Rb2NaFeBr6 [Fm-3m, No. 225] by hybrid DFT (HSE06) (remark: not the ground state) → cell volume V (Z = 4) 1293 Å³